Simulation summary

* KCuInCl₆ (space group C2, monoclinic): r2SCAN with spin–orbit coupling orbital magnetic moment of copper with spins along [0.77 0 1] 0.026 μB, Cu orbital moment for magnetization along the b axis 0.026 μB
* TaV₂Ga (space group P4/mmm, tetragonal): r2SCAN with spin–orbit coupling orbital magnetic moment of vanadium with spins along c -0.075 μB, orbital moment of V for a-axis magnetisation -0.061 μB
* MgVO₂ (space group Fd3̄m, cubic): r2SCAN with spin–orbit coupling orbital magnetic moment of vanadium with spins along c -0.022 μB, orbital moment of V for a-axis magnetisation -0.023 μB
* Tl2Nb6VCl18 (space group R-3): r2SCAN with spin–orbit coupling orbital magnetic moment of vanadium with spins along c -0.029 μB, orbital moment of V for a-axis magnetisation -0.029 μB